Simulation summary

CaPdCuZn (R3m, rhombohedral) / r²SCAN / states at the Fermi level: 0.39 per eV per atom
TlCe2Se6 (Immm, orthorhombic) / r2SCAN+rVV10 / states at the Fermi level: 0.57 per eV per atom
La3MgZn (Cmcm, orthorhombic) / r²SCAN / states at the Fermi level: 0.82 per eV per atom
Ca4IrGa3 (Pmm2) / r²SCAN / states at the Fermi level: 0.55 per eV per atom
La2Y2In3 (Cmmm, orthorhombic) / r²SCAN / states at the Fermi level: 0.59 per eV per atom
V4Cr3Fe (P4/mmm, tetragonal) / r²SCAN / states at the Fermi level: 0.61 per eV per atom
Ti4GePN2 (P-6m2, hexagonal) / r²SCAN / states at the Fermi level: 0.37 per eV per atom
Mg8Pd2Si (C2/m, monoclinic) / r²SCAN / states at the Fermi level: 0.32 per eV per atom